Calculated properties

[r2SCAN meta-GGA] C6LaN9 (Cmcm, #63): single-crystal elastic constant C11 = 128 GPa, single-crystal elastic constant C12 = 29.8 GPa, single-crystal elastic constant C13 = 33.0 GPa, single-crystal elastic constant C22 = 37.9 GPa, single-crystal elastic constant C23 = 8.4 GPa, single-crystal elastic constant C33 = 33.1 GPa
[HSE06 hybrid DFT] ILaMgO6 (P312, #149): net spin moment = 0.00 μ_B/atom
[r2SCAN meta-GGA] CoGaPdSc (F-43m, #216): slope of ln(magnetic moment) vs. ln(volume) = 0.92, bulk modulus (K) = 133 GPa
[PET-MAD-S 1.6 (machine-learned potential)] Zr4N3 (I4/mmm): lowest q = 0 optical phonon frequency ν_opt (minus sign if imaginary) = 182.3 cm⁻¹
[HSE06 + SOC] Ge2Lu2O7 (C2/m, #12), mobile electrons: S at carrier concentration 1e+18 cm⁻³ and T = 600 K = -469 μV/K, S at carrier concentration 1e+19 cm⁻³ and T = 600 K = -274 μV/K, S at carrier concentration 1e+20 cm⁻³ and T = 600 K = -107 μV/K
[r2SCAN+rVV10] Sn (100)–TaN-terminated tungsten carbide-structured TaN (10−11) interface: separation work = 2.01 J m⁻², effective work of adhesion min(W_sep, 2γ_metal) = 1.19 J m⁻², contact angle θ = 0 degrees, interfacial distance = 2.25 Å
[r2SCAN+rVV10 shifted to the HSE06 gap] C4H6ClN3O5 (Pca21): direct absorption edge (α = 1 μm⁻¹) = 4.75 eV, calculated excess of the optical onset over the energy gap = 0.00 eV, direct absorption edge (α = 10 μm⁻¹) = 4.79 eV, optical absorption coefficient for vertical transitions at a wavelength of 589 nm = 0.00 per μm, ideal solar cell efficiency η (thickness L = 0.5 μm, direct absorption) = 0.0 %
[r2SCAN+rVV10] C14H10ClNO2 (Cc, #9): number of electrons in occupied 2p states per N atom = 3.7, centroid of the occupied N 2p PDOS (E_VBM = 0) = -5.30 eV, number of electrons in occupied 3p states per Cl atom = 5.1, centroid of the occupied Cl 3p PDOS (E_VBM = 0) = -3.39 eV
[r2SCAN meta-GGA] AuC2Cs (P4/mmm, #123): electric field gradient V_zz at Cs = 14.5 ×10²¹ V/m², Cs quadrupolar asymmetry parameter η_Q = 0.00, absolute value of eQV_zz/h at the cesium nucleus = 1.20 MHz, Cs NQR frequency ν_NQR (highest line) = 0.258 MHz, C quadrupolar asymmetry parameter η_Q = 0.00
[r2SCAN meta-GGA] Ba2O6PbYb (P-1, #2): size of the spin moment per ytterbium atom with spin-orbit interaction included = 1.03 Bohr magnetons
[r2SCAN+U] Ca2MoO6Zr (P-1, #2): VB1–VB2 splitting in the spin channel of the VBM = 0.07 eV
[r2SCAN meta-GGA] O12P3Sn4 (P6_3, #173): number of electrons in occupied 5s states per Sn atom = 1.6, centroid of the occupied Sn 5s PDOS (E_VBM = 0) = -3.55 eV, number of electrons in occupied 5p states per Sn atom = 1.1, centroid of the occupied Sn 5p PDOS (E_VBM = 0) = -3.56 eV, number of electrons in occupied 3p states per P atom = 1.0, centroid of the occupied P 3p PDOS (E_VBM = 0) = -5.87 eV
[r2SCAN meta-GGA] Cu2Ni3 (R-3m, #166): average volume per atom = 10.8 A^3/atom
[r2SCAN meta-GGA] Tl3Tm2ScS6 (C2/m): splitting of the top two valence bands = 0.92 eV
[r2SCAN+rVV10] La5TeS4 (Immm): unscreened plasma energy of the conduction electrons = 4.86 eV, smallest principal value of unscreened ħω_p = 4.53 eV, lowest plasmon energy = 11.46 eV, Q_LSP (−ε′/ε″) at 633 nm = 1.0, solar absorptance α_s (opaque) = 41 %, T_lum (film thickness 10 nm) = 75 %
[r2SCAN meta-GGA] GaN channel with a Ga0.7Ta0.3O1.8 dielectric (remark: a learned potential made the glass): gate dielectric density = 5.69 g/cm^3, ε_inf (insulator) = 3.42